| Crystal | Space group | Case | Method | Calculated electronic band gap [eV] |
|---|---|---|---|---|
| Li5H4F | R-3m, rhombohedral | - | r2SCAN+D3(BJ) | 4.31 |
| BiSb5Te9 | P3m1, trigonal | - | HSE06+D3(BJ) | 0.47 |
| YScN2 | P4/mmm, tetragonal | - | hybrid DFT (HSE06) | 0.99 |
| Sr3Rh7Cu2 | R-3m, rhombohedral | pressurized to 10 GPa | hybrid DFT (HSE06) | 0.00 |
| LaPtI | P-3m1 | +1.5% biaxial strain in the (0001) plane | MGGAC | 1.06 |
| Na3Ba3Sb2Bi | P-62m, hexagonal | +3.6% [11-20]/[0001] shear strain | DFT (r2SCAN) | 1.13 |
| (0001) Ru4Rh3 surface | P6_3/m, hexagonal | 4.3-Å-thick slab | DFT-LDA | 0.00 |
| GeAsSe | Pnna, orthorhombic | biaxially strained by +3% in the (001) plane, cell otherwise fixed | HSE06+D3(BJ) | 2.05 |
| TaNi5 | Cmmm, orthorhombic | biaxially strained by -2.25% in the (001) plane, cell otherwise fixed | HISS | 0.00 |
| (10-10) YAgAl4Ge2 surface | R-3m, rhombohedral | 4.9-Å-thick slab | hybrid DFT (HSE06) | 0.00 |
| Ti3CN2 | Immm, orthorhombic | - | DFT (r2SCAN) | 0.00 |
| AgAs3O8 | C2/m, monoclinic | - | hybrid DFT (HSE06) | 2.31 |
| SnInBiTe4 | - | two-dimensional crystal | LDA (VWN) | 0.26 |
| Mg2HgCdSe4 | I-42m | - | G0W0 with spin-orbit coupling | 2.28 |
| CsPdCr2O8 | P-3, trigonal | - | hybrid DFT (HSE06) | 1.74 |
| ZnZr | P-3m1, trigonal | - | TM | 0.00 |
| Ga2MoO6 | Pbcn, orthorhombic | - | r2SCAN+rVV10 | 2.14 |
| CsCeS2Cl | P21/m | - | hybrid DFT (HSE06) | 2.32 |
| SrCaPtCuAl4 | C2, monoclinic | C2 configuration | r2SCAN+SOC | 0.00 |
| Zn4Si3GeO12 | Cm, monoclinic | - | hybrid DFT (HSE06) | 5.30 |
| tetragonal antiperovskite Li2HOCl | - | two-dimensional crystal, 3 layers thick | rVV10 | 0.00 |
| SbAlCl6 | C2/m, monoclinic | biaxially strained by +0.5% in the (010) plane | GW (G0W0 from r2SCAN) | 6.10 |
| (10-11) BaCaBiBr surface | R-3m, rhombohedral | 9.0-Å-thick slab | DFT (PBEsol) | 1.57 |
| C12H10Cl2HgN2O4 | P-1 | -1.5% biaxial strain in the (001) plane | r2SCANh | 3.45 |